First-principles data

* Sc2MoO6 (P4_2/mnm): r2SCAN shortest Mo–O distance 1.91 Å, shortest Sc–O distance 2.09 Å
* AgMg5 (I4/mcm): r2SCAN E_form 0.01 eV atom⁻¹
* Ni4Si (I4/m): r2SCAN ρλ figure of merit along the worst transport axis 8.84 ×10⁻¹⁶ Ω m²
* Er2CuGa (P4/mmm): r2SCAN E_form -0.47 eV atom⁻¹
* RbLuCoO3 (Cmcm): r2SCAN+U energy above the hull (EAH) 68 meV per atom, mass per unit volume 6.16 g/cc
* Mg7Ge2Bi2 (Fd-3m): HSE06 calculated smallest direct band-gap energy E_g,dir 0.51 eV, calculated energy gap including spin-orbit interaction 0.00 eV, mass per unit volume 4.32 g/cc, energy relative to competing phases 81 meV per atom
* V2OF5 (Pc): r2SCAN+U E_form -3.03 eV atom⁻¹
* LaAlCN2O2 (P3m1): HSE06 calculated lowest direct band-gap energy E_dir 4.313 eV
* Sc4Co3Pt (R-3m): r2SCAN shortest Sc–Co distance 2.69 Å, shortest Sc–Pt distance 2.78 Å
* NiAs-type MnSb (P63/mmc), (0001) surface, ending in half a plane of Mn over Sb: r2SCAN directionally averaged tensile surface stress 0.7 N/m
* CsMnBi (P4/nmm): r2SCAN+rVV10 shifted to the HSE06 gap refractive index at 589 nm (E ⊥ c) 4.01, refractive index along the c axis at 589 nm 3.76
* In3AlAs4 (I-42m): HSE06 volume 26.9 Å³ per atom
* SrLa3Pt8 (R3m): r2SCAN elastic stiffness C11 234 GPa, elastic stiffness C12 111 GPa, elastic stiffness C13 105 GPa, elastic stiffness C33 241 GPa, elastic stiffness C44 53.9 GPa, elastic stiffness C14 -10.2 GPa
* SrMg2Cd4 (I4/mmm): r2SCAN density of electronic states at ε_F 0.27 per eV per atom
* Li3NpAs2 (P-3m1): r2SCAN saturation magnetisation μ_0M_s 0.43 T, DOS spin polarization at E_F 100 %
* LiCaGe (Pnma): r2SCAN shortest Li–Ge distance 2.63 Å, shortest Li–Ca distance 3.11 Å
* ZrC/c-BN(110) metal-semiconductor junction: r2SCAN specific interfacial energy 3.71 J/m^2
* Ag2SnSe2S (Cmc21), Ag on Sn's site, in the growth that favours it most: r2SCAN+rVV10 with HSE06 band edges defect formation energy at the valence band maximum (q = -2) 2.73 eV, defect formation energy at the valence band maximum (q = -3) 4.25 eV
* NZP-type SrTi4(PO4)6: r2SCAN percent change in lattice parameter a per 1% change in volume 0.48, Δc/c (%) per 1% ΔV/V 0.05
* Ag2CdSnSSe3 (Cm): PBEsol calculated band gap 0.00 eV
* Sc3ZnN (Pm-3m): r2SCAN reflectance at a wavelength of 450 nm 49 %, reflectance at a wavelength of 550 nm 50 %, reflectance at a wavelength of 633 nm 49 %, reflectance at a wavelength of 650 nm 48 %
* LaV3O9 (P2_1/m): r2SCAN (remark: without LO-TO splitting) highest-frequency Γ mode without LO–TO splitting 994 cm^-1
* KAuSe (Cmcm): r2SCAN+rVV10 and r2SCAN conduction-band Fröhlich electron–phonon coupling constant 1.46, conduction-band polaron binding energy 24 meV, electron effective mass including polaronic renormalisation 0.49 m₀, Fröhlich electron-phonon coupling parameter for holes 2.15, hole polaron binding energy 36 meV, hole polaron effective mass 1.2 m₀
* Pb7SnTe8 (Fm-3m), (110) face, outermost layer a half layer of Pb4Te4, subsurface Pb3SnTe4: r2SCAN+rVV10 shift of the outer Te atoms toward the vacuum, relative to the slab midplane -0.05 Å, shift of the outer Pb atoms toward the vacuum, relative to the slab midplane -0.31 Å